We ran HSE06+SOC on holes in Ba3LaIrO6 (R-3c) (remark: The holes are so heavy that they may hop rather than move in bands, which the calculation assumes) and found that its highest power factor over relaxation time (300 K) is 5.9 ×10¹⁰ W/(m K² s), its highest power factor over relaxation time (600 K) is 5.0 ×10¹⁰ W/(m K² s) and its highest power factor over relaxation time (900 K) is 4.1 ×10¹⁰ W/(m K² s). We ran HSE06+SOC on conduction-band electrons in β-As2Te3 (R-3m) and found that its highest power factor over relaxation time (with a coefficient of at least 100 microvolt per K, 300 K) is 13 ×10¹⁰ W/(m K² s) and its highest power factor over relaxation time (with a coefficient of at least 100 microvolt per K, 600 K) is 50 ×10¹⁰ W/(m K² s).